First-principles data

formula  symmetry  case  functional  electronic specific-heat coefficient γ [mJ/(mol K²)]
AuLiTi  I4mm  at the lattice parameters of TiPdAu  PBEsol+DMFT  9.636
Ta2Mn3Al  P4/mmm  -1.2% biaxial strain in the (110) plane  PBEsol+DMFT  29.604
tetragonal PdO  -  -  PBEsol+DMFT  1.080
alpha-IrV  Cmmm  -  PBEsol+DMFT  4.698
PdNi5  Cmmm  -  PBEsol+DMFT  149.88
V2NbTa2N5  P3m1  -  PBEsol+DMFT  1.62
Sc2RuCd2  I4/mmm  -  PBEsol+DMFT  5.595
Ti6Co5Ir  Immm  -1% uniaxial strain along [010]  PBEsol+DMFT  54.67